According to r2SCAN+D3(BJ), BiSbAlS4Cl (Cm, #8) has a cell volume V (Z = 2) of 355.7 Å³.

According to r²SCAN, Ta12Ag13N11 (P-3m1, #164) has a conventional cell volume (72 atoms) of 964.8 Å³ and a volume per atom of 13.40 Å³.

At the WC level, LuLa2O3 (P-3m1, #164) shows a unit cell volume of 91.12 Å³ and a number of atoms in the cell of 6.

At the r2SCAN+rVV10 level, Nb2ReZn (P4/mmm) shows a unit-cell volume (Z = 1) of 64.04 Å³.

At the r²SCAN level, Sc2ZrTiN4 (I4/mmm) shows a volume of the conventional unit cell (16 atoms) of 176.6 Å³.

According to r2SCAN+rVV10, Pb3CN2S2 (C2/m, #12) has a unit-cell volume of 663.4 Å³ and a number of formula units Z of 4.

At the HSE06 level, Ru6CrTi (P4/mmm, #123) shows a cell volume of 106.7 Å³ and a number of formula units Z of 1.

According to r2SCAN+rVV10, NiNbCsSe3 (P2_1/m, #11) has a unit cell volume (12 atoms) of 298.9 Å³ and a volume per atom of 24.91 Å³.

According to MACE-MPA-0 (machine-learned potential), Ca2VO4 (I4/mmm) has a cell volume V (14 atoms) of 174.3 Å³.

According to HSE06+D3, tetraiodosilane (I-42m, #121) has a volume of the unit cell (Z = 2) of 483.5 Å³.

At the GGA-PBEsol level, hafnium mononitride (P6_3/mmc, #194) (remark: doubtful) shows a volume of the conventional unit cell (Z = 2) of 45.53 Å³ and a volume per atom of 11.38 Å³.

At the LDA level, PbSiGe2 (P-4m2, #115) shows a cell volume V of 100.6 Å³ and a number of atoms in the cell of 4.

According to GGA-PBEsol, In5P2As2Sb (R3m, #160) has a unit cell volume (hexagonal axes) of 848.1 Å³ and a number of formula units Z of 3.

At the r²SCAN level, Zr8Ge3Si12P (Pmm2, #25) shows a cell volume of 408.2 Å³ and a number of formula units Z of 1.

At the GGA-PBEsol level, Cd4S2TeSe (Pm, #6) shows a cell volume (16 atoms) of 445.4 Å³.

At the r²SCAN level, MgAg8Al2 (C2/m) shows a cell volume of 370.9 Å³, a number of atoms in the cell of 22 and a volume per atom of 16.86 Å³.

According to HISS, RuCaN (P4_2/mmc, #131) has a volume of the unit cell (6 atoms) of 92.61 Å³ and a volume per atom of 15.43 Å³.

At the MACE-MPA-0 (machine-learned potential) level, AuTa4C2S (P-6m2, #187) (remark: doubtful: it relaxed to a cell whose proportions differ from the given one's by over 8%) shows a volume of the conventional unit cell of 115.0 Å³ and a number of formula units Z of 1.

At the optPBE-vdW level, PdLaLi (P-62m, #189) shows a volume of the unit cell of 206.1 Å³, a number of formula units Z of 3 and a volume per atom of 22.90 Å³.

At the GGA-PBE level, Ni3FeSi2 (P-3m1, #164) shows a volume of the unit cell (Z = 1) of 65.74 Å³.

At the r2SCAN+rVV10 level, Ti5S2Se6Te2 (P3m1, #156) shows a cell volume V of 338.9 Å³ and a number of formula units Z of 1.

According to r²SCAN, Al2PtRu (P4/mmm, #123) has a volume of the unit cell of 54.42 Å³, a number of formula units Z of 1 and a volume per atom of 13.60 Å³.

According to r²SCAN, In2Co3W (P4/mmm, #123) has a volume of the conventional unit cell of 84.48 Å³, a number of formula units Z of 1 and a volume per atom of 14.08 Å³.

According to GGA-PBEsol, OsRbCsO4 (I-4, #82) has a conventional cell volume of 368.5 Å³, a number of atoms in the cell of 14 and a volume per atom of 26.32 Å³.

At the GGA-PBEsol level, GaAlO3 (R32) shows a unit cell volume (hexagonal axes) of 549.0 Å³ and a number of formula units Z of 12.

According to PBE+D3, Ti4AlN3 MAX phase has a unit cell volume of 176.2 Å³, a number of atoms in the cell of 16 and a volume per atom of 11.01 Å³.

According to LDA, In3NAs2 (P3m1, #156) has a conventional cell volume (Z = 1) of 138.9 Å³.

At the GGA-PBE level, Sn4AuIn4Cu (C2, #5) shows a unit cell volume of 504.1 Å³ and a number of formula units Z of 2.

According to PET-OMat-S+D3(BJ) (machine-learned potential), La2SnCl2 (R-3m) has a unit cell volume (hexagonal axes, 15 atoms) of 476.7 Å³.

At the r2SCAN+rVV10 level, LaTlTe4 (P4/nbm, #125) shows a conventional cell volume (12 atoms) of 417.7 Å³ and a volume per atom of 34.81 Å³.

At the r²SCAN level, Au3ReTa2 (P4/mmm, #123) shows a unit cell volume of 102.2 Å³, a number of formula units Z of 1 and a volume per atom of 17.04 Å³.

According to BEEF-vdW, Cu2HgIn2Se3S2 (Cm) has a unit cell volume of 510.8 Å³ and a number of atoms in the cell of 20.